First-principles data

## beta-Fe2PO5 (I41/amd, no. 141)
PBEsol results
volume of the unit cell: 355.2 Å³
number of atoms in the cell: 32

## magnesium lead oxide Mg3Pb5O8 (Imm2, no. 44)
SevenNet-0 (machine-learned potential) results
remark: doubtful: it relaxed to a cell whose proportions differ from the given one's by over 8%
unit-cell volume: 740.7 Å³
number of atoms in the cell: 32

## MgCd3Se2Te2 (Cmmm, no. 65)
PBEsol results
volume of the conventional unit cell: 392.1 Å³
number of formula units Z: 2
volume per atom: 24.51 Å³

## cerium hafnium oxide Ce2HfO6 (P-3m1, no. 164)
SevenNet-l3i5 (machine-learned potential) results
conventional cell volume (9 atoms): 114.1 Å³
volume per atom: 12.67 Å³

## Sr2PbO4 (strontium orthoplumbate) (Pbam, no. 55)
PBE results
unit cell volume: 227.4 Å³
number of formula units Z: 2

## barium strontium hafnium sulfide BaSrHfS4 (Cmmm, no. 65)
r²SCAN+SOC results
unit-cell volume (28 atoms): 748.2 Å³

## Na3H(OH)2 (C2, no. 5)
r²SCAN results
unit cell volume: 172.0 Å³
number of atoms in the cell: 16
volume per atom: 10.75 Å³

## P2S (P21/m)
PET-OMat-S+D3(BJ) (machine-learned potential) results
volume of the conventional unit cell: 112.1 Å³
number of formula units Z: 2
volume per atom: 18.68 Å³

## lanthanum gallium oxide La3GaO (P4/mmm, no. 123)
PBEsol results
volume of the conventional unit cell (5 atoms): 115.8 Å³

## intermetallic RuAgCu2 (Pmm2, no. 25)
PET-OMAD-S (machine-learned potential) results
cell volume V (4 atoms): 53.35 Å³

## In3GaN3Sb (R3m, no. 160)
HISS results
unit-cell volume (hexagonal axes, Z = 3): 427.9 Å³
volume per atom: 17.83 Å³

## SrIn3 (Pm-3m)
WC results
unit cell volume (4 atoms): 109.8 Å³

## Ag2PbGeS4 (I-4, no. 82)
PBEsol results
unit cell volume (Z = 2): 389.2 Å³

## CoSbS (P213)
PBE results
cell volume V: 199.6 Å³
number of atoms in the cell: 12

## Fe3C2Ge (P63/mmc, no. 194)
LAK results
remark: doubtful
conventional cell volume: 124.1 Å³
number of atoms in the cell: 12

## NaLiRaSnSe4 (I-4, no. 82)
HSE06 results
volume of the conventional unit cell: 470.2 Å³
number of atoms in the cell: 16

## intermetallic CoPtNi2 (Pmmm, no. 47)
SevenNet-l3i5 (machine-learned potential) results
cell volume V (Z = 1): 48.83 Å³

## K3B6O10Cl (KBOC) (R3m, no. 160)
r²SCAN results
cell volume (hexagonal axes, Z = 3): 778.2 Å³

## thallium chromium tantalum oxide Tl2Cr3TaO8 (R-3m, no. 166)
PBE+U results
unit-cell volume (hexagonal axes, 42 atoms): 589.3 Å³
volume per atom: 14.03 Å³

## intermetallic Sc7Sn3 (Immm, no. 71)
r²SCAN results
cell volume (20 atoms): 457.6 Å³

## lithium lutetium magnesium silicide LiLuMg2Si2 (P-3m1, no. 164)
r²SCAN results
cell volume V: 112.5 Å³
number of formula units Z: 1
volume per atom: 18.75 Å³

## chromium hafnium carbide Cr2Hf2C3 (R3m, no. 160)
PBEsol results
cell volume (hexagonal axes, 21 atoms): 235.2 Å³
volume per atom: 11.20 Å³

## Y3Si2C2 (I4/mmm, no. 139)
HISS results
unit cell volume (Z = 2): 249.1 Å³

## HfNH (F-43m, no. 216)
PET-OMAD-S+D3(BJ) (machine-learned potential) results
volume of the unit cell: 116.6 Å³
number of formula units Z: 4
volume per atom: 9.720 Å³

## intermetallic HfZr2Zn3Al6 (C2/m, no. 12)
HSE03+SOC results
cell volume V (Z = 2): 402.8 Å³

## Cd3Zn2S3Se2 (R3m)
PBEsol results
conventional cell volume (hexagonal axes): 714.4 Å³
number of formula units Z: 3
volume per atom: 23.81 Å³

## indium aluminum arsenide In3AlAs4 (Cc, no. 9)
PBE results
conventional cell volume: 894.8 Å³
number of formula units Z: 4
volume per atom: 27.96 Å³

## strontium tin oxide Sr2Sn3O8 (C2/m, no. 12)
B3LYP results
unit cell volume: 398.5 Å³
number of formula units Z: 2

## Ga3O3N (R-3m, no. 166)
r²SCAN results
unit-cell volume (hexagonal axes): 430.1 Å³
number of atoms in the cell: 42

## lanthanum copper telluride La2CuTe4 (P21, no. 4)
r²SCAN+rVV10 results
volume of the conventional unit cell (Z = 2): 422.8 Å³

## ZrSe2 (zirconium diselenide) (I41/amd, no. 141)
r²SCAN+D3(BJ) results
unit cell volume: 314.8 Å³
number of formula units Z: 4
volume per atom: 26.23 Å³

## intermetallic NbCrMn4 (F-43m, no. 216)
r²SCAN results
volume of the conventional unit cell: 337.7 Å³
number of formula units Z: 4